First-principles data

DFT (r2SCAN) run on a-O0.7143Nb0.2857, Pb_{Nb} center, EF = E_VBM, μ_Pb = E(fcc Pb), μ_Nb = E(bcc Nb), energies per atom, average over sites (remark: the same calculation in HSE06 failed its lab check; a learned potential made the glass) finished: formation energy (charge 0) = 8.75 eV, formation energy (charge -1) = 9.24 eV, formation energy (charge -2) = 11.17 eV, formation energy (charge -3) = 12.45 eV
DFT (r2SCAN) run on amorphous Si2N2O, interstitial Ag, mean over sites, Fermi level at the valence band's top, against fcc Ag (remark: the same calculation in HSE06 failed its lab check in oxides; a learned potential made the glass) finished: formation energy (charge +2) = 0.87 eV, formation energy (charge +1) = 0.26 eV, formation energy (charge 0) = 2.57 eV, formation energy (charge -1) = 4.96 eV
hybrid DFT (HSE06) run on amorphous MgAl2O4, Cl on O's site, mean over sites, Fermi level at the valence band's top, against Cl2 molecules and O2 molecules (remark: this method failed its lab check; a learned potential made the glass) finished: formation energy (charge +1) = 0.45 eV
DFT (r2SCAN) run on a-O0.6Y0.4, B_{i} center, site average, Fermi energy at the valence-band edge, α-rhombohedral B reference (remark: the same calculation in HSE06 failed its lab check; a learned potential made the glass) finished: formation energy (charge +3) = -7.17 eV, formation energy (charge +2) = -3.87 eV, formation energy (charge +1) = -1.02 eV
DFT (r2SCAN) run on a-O0.6Sc0.4, H_{i} center, arithmetic mean over sites, Fermi level at EV, with respect to molecular H2 (remark: the same calculation in HSE06 failed its lab check; a learned potential made the glass) finished: formation energy (charge +1) = -2.40 eV, formation energy (charge 0) = 1.68 eV, formation energy (charge -1) = 3.40 eV
DFT (r2SCAN) run on amorphous SiO2, Be on Si's site, mean over sites, Fermi level at the valence band's top, against hcp Be and Si (remark: the same calculation in HSE06 failed its lab check; a learned potential made the glass) finished: formation energy (charge 0) = 6.01 eV, formation energy (charge -1) = 7.74 eV, formation energy (charge -2) = 10.89 eV
DFT (r2SCAN) run on a-O0.6667Zr0.3333, O_{i} center, arithmetic mean over sites, Fermi level at EV, with respect to molecular O2 (remark: the same calculation in HSE06 failed its lab check; a learned potential made the glass) finished: formation energy (charge +1) = 0.03 eV, formation energy (charge 0) = 0.51 eV, formation energy (charge -1) = 1.94 eV, formation energy (charge -2) = 2.67 eV